First-principles data

crystal & space group & case & functional & remark & Seebeck coefficient S at T = 300 K and doping concentration 1e+19 cm⁻³ [uV/K] & Seebeck coefficient S at T = 300 K and doping concentration 1e+20 cm⁻³ [uV/K] \\
\hline
zirconium pentatelluride (ZrTe$_{5}$) & Cmcm & positive charge carriers (holes) & r²SCAN+SOC & The undoped crystal's own electrons and holes change the coefficient by 10 μV/K or more up to 10¹⁹ per cm³ at 300 K, up to 10²⁰ at 600 K and up to 10²⁰ at 900 K, and the second set's often at heavier doping and lower temperature too. Those values, of which some even have their sign reversed, hang on the gap, and on giving electrons and holes the same relaxation time. r2SCAN usually makes a gap too narrow. HSE06 gives these bands a gap of 0.07 eV & 119 & 83 \\